First-principles data

compound & symmetry & case & functional & remark & result \\
\hline
TlNaBr2 & I4_1/amd & - & r²SCAN+rVV10 & - & net spin moment 0.0 μB/atom \\
Cu3NaS & P4/nmm & - & r²SCAN+rVV10 & - & mean atomic volume 14 Å3/atom \\
Al & - & -0.5% (110) biaxial strain & DFT (r2SCAN) & doubtful: the k-mesh, or the interpolation on it, may be too coarse & strain energy E_s 0.271 meV per atom; average in-plane normal stress (+ tensile, − compressive) -0.669 GPa \\
Mn2ThGe2 & I4/mmm & - & DFT (r2SCAN) & - & rigidity modulus 64 GPa; modulus of elasticity in tension 157 GPa \\
Sb2C6AsF9 & Pm & - & r²SCAN+rVV10 & - & bulk elastic modulus 49 GPa \\
BiMn2Br & P3m1 & - & DFT (PBE) & doubtful & heat of formation 0.2 eV/atom \\
La2CoPtO6 & P21/c & - & PBEsol+DMFT at 600 K & - & magnetic-ion character at the poorer band edge in DMFT, set to 0 if gapless or if a wide band determines the gap 16 %; average long-lived magnetic moment of the Co atoms from DMFT 2.8 Bohr magnetons \\
Pt2InSb & P-6m2 & - & DFT (r2SCAN) & - & r2SCAN square-wire resistivity ρ (w = 8 nm, T = 300 K) 16.4 micro-ohm cm \\
Bi2Ag3LiNa2 & P6/mmm & - & r²SCAN+rVV10 & - & net spin moment 0.0 μB/atom \\
Ga2InNi3 & P6/mmm & - & DFT (r2SCAN) & - & energy above the lowest-energy combination of other phases -1 meV per atom; DOS at E_F 0.45 per eV per atom \\
Cd2GeS4 & Fd-3m & - & r²SCAN+rVV10 & - & heat of formation -0.5 eV/atom \\
CuGe2P3 & Imm2 & - & DFT (r2SCAN) & - & net spin moment 0.0 μB/atom \\
VTiTa2B4 & P2/m & - & vdW-DF-cx & - & DOS near E_F (about ±0.4 eV) 0.263 states/eV per atom \\
TiCuAl2 & R3m & - & EAM (force field) & - & lowest Γ-point phonon frequency excluding acoustic modes (imaginary reported as negative) 85.77 cm^-1 \\
Gd6AlSb2 & P-62m & - & DFT (PBE) & - & mass density 7.65 g/cc; energy above the lowest-energy combination of other phases -26 meV per atom; cohesive energy E_c 4.13 eV/atom; DOS at E_F 1.10 per eV per atom \\
HIClO & P-1 & - & r²SCAN+D4 & - & mass density 3.30 g/cc; energy above the lowest-energy combination of other phases 237 meV per atom \\
PtIr & P-3m1 & superlattice period 4 + 4 & rev-vdW-DF2 & - & DOS near E_F (about ±0.4 eV) 1.399 states/eV per atom \\
Al2Ta & I4/mmm & - & DFT (PBEsol) & - & mass density 7.947 g/cc; nearest-neighbor distance averaged over all atoms 2.789 angstrom; lattice parameter along the a axis 2.789 angstrom; unit-cell edge length c 12.62 angstrom; mean Al-site bond distance (CN = 8) 2.828 angstrom \\
Cs4Cr6S7 & Pm & - & r²SCAN+rVV10 & - & maximum local magnetic moment 3.06 Bohr magnetons; μ_0M 0.00 T \\
MoTlCl6 & R3 & - & r²SCAN+U+rVV10 & - & mass density 4.06 g/cc; energy above the lowest-energy combination of other phases -12 meV per atom \\
NiRh3 & P-6m2 & - & DFT (PBEsol) & - & mass density 11.84 g/cc; nearest-neighbor distance averaged over all atoms 2.572 angstrom; lattice parameter along the a axis 2.663 angstrom; unit-cell edge length c 8.389 angstrom; mean Rh-site bond distance (CN = 12) 2.641 angstrom \\
CuTcHf2Sb2 & P-4m2 & - & DFT (PBE) & - & mass density 10.08 g/cc; energy above the lowest-energy combination of other phases 88 meV per atom; cohesive energy E_c 5.06 eV/atom; DOS at E_F 0.17 per eV per atom \\
PdSr2O3 & Immm & - & DFT (r2SCAN) & - & computed energy band gap 0.5 eV \\
SmOI & P4/nmm & temperature: 300 & r²SCAN+rVV10 & - & maximum over directions of the lattice thermal conductivity (LTC) at 300 K using r²SCAN with a dispersion correction 9.8 W/(m K); isotopically pure average lattice thermal conductivity at 300 K (r2SCAN, BTE) 6.92 W/(m K); relative weight of four-phonon processes in the scattering of heat-conducting phonons at 300 K (r2SCAN Boltzmann transport) 11 %; cutoff MFP giving half of the total lattice thermal conductivity at 300 K by the BTE with the r2SCAN meta-GGA 25.0 nm \\